| formula | symmetry | functional | remark | result |
|---|---|---|---|---|
| Ge2ZrTiO6 | Fm-3m | DFT (PBEsol) | - | unit-cell volume 497.6 Å³; number of atoms in the cell 40; volume per atom 12.44 Å³ |
| Se2S7 | #1 | PBE+D3(BJ) | doubtful | volume of the unit cell 210.5 Å³; number of formula units Z 1 |
| MgAg2GeTe4 | #82 | hybrid DFT (HSE06) | - | conventional cell volume 513.6 Å³; number of formula units Z 2 |
| GaP | - | PET-OMAD-S (machine-learned potential) | - | conventional cell volume 160.8 Å³; number of formula units Z 4 |
| GaNbHf2 | #123 | rSCAN | - | cell volume V 75.92 Å³; number of formula units Z 1 |
| CuGa2O4 | I41/amd | r2SCAN+rVV10 | - | cell volume V (Z = 4) 283.1 Å³ |
| AlTiSe | #129 | optPBE-vdW | - | unit cell volume (Z = 2) 107.6 Å³ |
| CuSrP | #194 | DFT (r2SCAN) | - | cell volume (6 atoms) 124.0 Å³ |
| La2CoPtGe4 | Amm2 | DFT (r2SCAN) | - | unit cell volume 322.5 Å³; number of formula units Z 2 |
| Cu2GeSe3 | Cc | DFT (r2SCAN) | - | unit cell volume 517.4 Å³; number of atoms in the cell 24 |
| Pt2W2Ta | #123 | DFT (r2SCAN) | - | conventional cell volume (10 atoms) 160.6 Å³ |
| Ca3STe2 | I4/mmm | PET-OMat-S (machine-learned potential) | - | unit cell volume (12 atoms) 357.0 Å³; volume per atom 29.75 Å³ |